Simulation summary

ZnN2F2 (space group P-3m1, no. 164)
functional: r²SCAN+rVV10 shifted to the HSE06 gap
photon energy at which the direct absorption coefficient reaches 1 μm⁻¹: 7.74 eV
calculated onset–gap separation (E_onset − E_gap): 0.34 eV
photon energy at which the direct absorption coefficient reaches 10 μm⁻¹: 8.44 eV
direct contribution to the absorption coefficient at 589 nm: 0.00 per μm
theoretical maximum power conversion efficiency of a 0.5 μm thick solar cell from direct absorption: 0.0 %

RbAlN4H8 (space group P4/n, no. 85)
functional: r²SCAN+rVV10 shifted to the HSE06 gap
photon energy at which the direct absorption coefficient reaches 1 μm⁻¹: 5.48 eV
calculated onset–gap separation (E_onset − E_gap): 0.69 eV
photon energy at which the direct absorption coefficient reaches 10 μm⁻¹: 6.23 eV
direct contribution to the absorption coefficient at 589 nm: 0.00 per μm
theoretical maximum power conversion efficiency of a 0.5 μm thick solar cell from direct absorption: 0.0 %

FeRu2(CO)6Cl6·8H2O (space group P-1)
functional: r²SCAN+U+rVV10 shifted to the HSE06 gap
photon energy at which the direct absorption coefficient reaches 1 μm⁻¹: 4.45 eV
calculated onset–gap separation (E_onset − E_gap): 1.68 eV
photon energy at which the direct absorption coefficient reaches 10 μm⁻¹: 4.60 eV
direct contribution to the absorption coefficient at 589 nm: 0.00 per μm
theoretical maximum power conversion efficiency of a 0.5 μm thick solar cell from direct absorption: 0.3 %

Ag2YCl5 (space group C2/c, no. 15)
functional: r²SCAN+rVV10 shifted to the HSE06 gap
photon energy at which the direct absorption coefficient reaches 1 μm⁻¹: 4.63 eV
calculated onset–gap separation (E_onset − E_gap): 0.42 eV
photon energy at which the direct absorption coefficient reaches 10 μm⁻¹: 4.98 eV
direct contribution to the absorption coefficient at 589 nm: 0.00 per μm
theoretical maximum power conversion efficiency of a 0.5 μm thick solar cell from direct absorption: 0.0 %

NiTb2BaO5 (space group Immm, no. 71)
functional: r²SCAN+U shifted to the HSE06 gap
remark: 4f levels left out
photon energy at which the direct absorption coefficient reaches 1 μm⁻¹: 4.55 eV
calculated onset–gap separation (E_onset − E_gap): 0.94 eV
photon energy at which the direct absorption coefficient reaches 10 μm⁻¹: 5.05 eV
direct contribution to the absorption coefficient at 589 nm: 0.00 per μm
theoretical maximum power conversion efficiency of a 0.5 μm thick solar cell from direct absorption: 0.0 %

CH6O8P2Pu (space group P2_1/c, no. 14)
functional: r²SCAN+rVV10 shifted to the HSE06 gap
photon energy at which the direct absorption coefficient reaches 1 μm⁻¹: 3.36 eV
calculated onset–gap separation (E_onset − E_gap): 0.05 eV
photon energy at which the direct absorption coefficient reaches 10 μm⁻¹: 4.54 eV
direct contribution to the absorption coefficient at 589 nm: 0.00 per μm
theoretical maximum power conversion efficiency of a 0.5 μm thick solar cell from direct absorption: 1.9 %

TiIn2F6 (space group P-3m1, no. 164)
functional: r²SCAN+U shifted to the HSE06 gap
photon energy at which the direct absorption coefficient reaches 1 μm⁻¹: 3.55 eV
calculated onset–gap separation (E_onset − E_gap): 0.00 eV
photon energy at which the direct absorption coefficient reaches 10 μm⁻¹: 3.59 eV
direct contribution to the absorption coefficient at 589 nm: 0.00 per μm
theoretical maximum power conversion efficiency of a 0.5 μm thick solar cell from direct absorption: 1.1 %

Zr4O5N2 (space group I4cm, no. 108)
functional: r²SCAN shifted to the HSE06 gap
photon energy at which the direct absorption coefficient reaches 1 μm⁻¹: 4.07 eV
calculated onset–gap separation (E_onset − E_gap): 0.48 eV
photon energy at which the direct absorption coefficient reaches 10 μm⁻¹: 4.43 eV
direct contribution to the absorption coefficient at 589 nm: 0.00 per μm
theoretical maximum power conversion efficiency of a 0.5 μm thick solar cell from direct absorption: 0.0 %